{"formula": "CaMnCoGe2", "sg": "I-4m2", "xc": "r2SCAN", "compression modulus [GPa]": 75}
{"formula": "Ca2SnBiO6", "sg": "R3, rhombohedral", "case": "neutral native Ca interstitial, 30-atom supercell, referenced to the pure elements", "xc": "PBEsol", "defect formation energy [eV]": -3.08}
{"formula": "Y2Ti2Si2C", "sg": "I4/mmm, tetragonal", "xc": "r2SCAN", "average net Bader charge per Y atom [e]": 1.61, "average net Bader charge per Ti atom [e]": 1.43, "average net Bader charge per Si atom [e]": -2.04, "average net Bader charge per C atom [e]": -2.02}
{"formula": "Zr2PtAl3", "sg": "R-3m, rhombohedral", "xc": "r2SCAN", "lightness (L*)": 78, "CIELAB a*": -2, "CIELAB b* (+ yellow, − blue)": 6, "metric chroma C*ab": 6}
{"formula": "RbPaGeO5", "sg": "C2/c, monoclinic", "xc": "HSE06", "computed band gap [eV]": 5.22}
{"formula": "PaCo6Si4", "sg": "P-6m2, hexagonal", "xc": "r2SCAN", "cell volume per atom [A^3/atom]": 12.2}
{"formula": "CeZnPO", "sg": "R-3m", "xc": "r2SCAN", "average net Bader charge per Ce atom [e]": 1.97, "average net Bader charge per Zn atom [e]": 0.65, "average net Bader charge per P atom [e]": -1.26, "average net Bader charge per O atom [e]": -1.36}
{"formula": "Cs2BeSi", "sg": "Cmcm", "xc": "PET-OMat-S (machine-learned potential)", "lowest optical phonon frequency at Γ (imaginary shown as negative) [cm^-1]": 32.67}
{"formula": "hexagonal GdInO3(11-20) on orthorhombic BaPdS2(110)", "xc": "r2SCAN+rVV10 with HSE06 band edges", "remark": "4f levels left out", "valence band offset (GdInO3 relative to BaPdS2) [eV]": -2.05, "conduction band offset (GdInO3 relative to BaPdS2) [eV]": 0.29}
{"formula": "Hf2ZnAl5", "sg": "Pbam, orthorhombic", "xc": "r2SCAN", "real part of the relative permittivity at 633 nm": 5.5, "ε″(633 nm)": 15}
{"formula": "Tb3SbO7", "sg": "Cmcm", "case": "121Sb Mössbauer spectrum", "xc": "r2SCAN", "Sb isomer shift relative to InSb [mm/s]": 8.13, "Sb Mössbauer quadrupole coupling constant e²qQ [mm/s]": -6.05, "zz component of the Sb electric-field-gradient tensor in its principal axis system [×10²¹ V/m²]": 13.8, "Sb-site field-gradient asymmetry parameter": 0.32}
{"formula": "NaCuMnTe2", "sg": "P3m1, trigonal", "xc": "r2SCAN+rVV10", "effective mass of electrons [m_e]": 2.00}